compound & symmetry & system & theory & remark & result \\
\hline
Y3ScO6 & R-3, rhombohedral & (10-11) slab, top layer a half-occupied layer of Y, then O, from the bulk band edges & HSE06 hybrid DFT & - & conduction band minimum below the vacuum level 0.0 eV \\
MoMnSb & F-43m, cubic & - & HSE06 hybrid DFT & - & calculated band gap 0.0 eV \\
CoAl2TeO8 & Cmmm, orthorhombic & - & r²SCAN+U & - & stiffness matrix element C44 146 GPa; stiffness matrix element C55 153 GPa; stiffness matrix element C66 64.4 GPa \\
YZrMn17 & P1, triclinic & - & r2SCAN meta-GGA & - & number of electrons in occupied 4d states per Y atom 2.4; band center ε_4d − EF of occupied Y states -2.11 eV; number of electrons in occupied 4d states per Zr atom 3.2; band center ε_4d − EF of occupied Zr states -1.75 eV; number of electrons in occupied 3d states per Mn atom 5.6; band center ε_3d − EF of occupied Mn states -3.27 eV \\
MoN2F4 & P-1 & at 4 GPa & r²SCAN+rVV10 & without LO-TO splitting & highest optical phonon frequency at Γ 2418 cm^-1 \\
V5WCr6 & Cmmm, orthorhombic & - & r2SCAN meta-GGA & - & number of electrons in occupied 3d states per V atom 3.9; band center ε_3d − EF of occupied V states -1.57 eV; number of electrons in occupied 5d states per W atom 5.0; band center ε_5d − EF of occupied W states -2.57 eV; number of electrons in occupied 3d states per Cr atom 5.2; band center ε_3d − EF of occupied Cr states -1.64 eV \\
RhTi2Se6 & C2/m, monoclinic & - & r²SCAN+rVV10 & - & maximum ρλ over the transport axes 346 ×10⁻¹⁶ Ω m² \\
V3WTe7Se & R3m, rhombohedral & - & r²SCAN+rVV10 & - & number of electrons in occupied 3d states per V atom 3.9; band center ε_3d − EF of occupied V states -1.84 eV; number of electrons in occupied 5d states per W atom 5.2; band center ε_5d − EF of occupied W states -2.41 eV; number of electrons in occupied 5s states per Te atom 1.8; band center ε_5s − EF of occupied Te states -11.32 eV \\
HfNb6Mo2 & C2/m, monoclinic & (310) slab & r2SCAN meta-GGA & - & surface energy σ 2.3 J/m² \\
MgCd2Bi2 & P-3m1 & - & HSE06 hybrid DFT & - & density of states within about 0.2 eV of the Fermi energy 0.189 states/eV per atom \\
TiP-type HfAs & P63/mmc, hexagonal & (10-12) slab & r²SCAN+rVV10 & - & surface energy σ 1.6 J/m² \\
LaTaO4 & I41/a & +3.6% biaxial strain in the (001) plane & DFT (PBEsol) & - & E(ε) − E(0) 25.85 meV atom⁻¹; mean in-plane stress (negative in compression) 7.690 GPa \\